First-principles data

Cu10Hg3Zn2Sn5S20 (C2) by r2SCAN => cell volume V 1657 Å³, number of formula units Z 2
Li₂PdO₂ (Immm, No. 71) by PBEsol => unit cell volume (Z = 2) 102.3 Å³
YAuO₂ (P6₃/mmc, No. 194) by r2SCAN => volume of the conventional unit cell (Z = 2) 132.1 Å³
rock-salt HfN by PET-OMAD-S (machine-learned potential) => unit cell volume (Z = 4) 90.94 Å³, volume per atom 11.37 Å³
GeTe (P6₃mc, No. 186) by r2SCAN+rVV10 => conventional cell volume 117.0 Å³, number of formula units Z 2
ZrSi₂ (I4/mmm, No. 139) by PBE => unit-cell volume (Z = 2) 99.13 Å³
Na4Yb2GeP4 (Cc) by r2SCAN => volume of the conventional unit cell (44 atoms) 998.8 Å³, volume per atom 22.70 Å³
Cu₄Sn₂SeSTe₄ (Cm, No. 8) by HSE06 => unit-cell volume (24 atoms) 635.2 Å³
CdTl2Cl2 (I4/mmm) by PBEsol => cell volume V 339.6 Å³, number of formula units Z 2, volume per atom 33.96 Å³
RhPt₅ (C2/m, No. 12) by r2SCAN => cell volume V 181.3 Å³, number of formula units Z 2
BaZr4O9 (Pmmn) by CHGNet 0.3.0 (machine-learned potential) => volume of the conventional unit cell 446.0 Å³, number of atoms in the cell 28
Mo₄STe₇ (Pm, No. 6) by PBE+D3(BJ) => unit cell volume 279.1 Å³, number of formula units Z 1
Cs2NiSb2 (Pmma) by r2SCAN => cell volume 413.7 Å³, number of atoms in the cell 10
La₂ScGa₂ (Immm, No. 71) by r2SCAN+SOC => unit-cell volume (Z = 2) 271.7 Å³
ScAsO₃ (R3m, No. 160) by r2SCAN+D3(BJ)-ATM => volume of the conventional unit cell (hexagonal axes, Z = 3) 215.9 Å³, volume per atom 14.39 Å³
Tl₃TiTe₅ (P6₃/mcm, No. 193) by r2SCAN+rVV10 => conventional cell volume (18 atoms) 561.8 Å³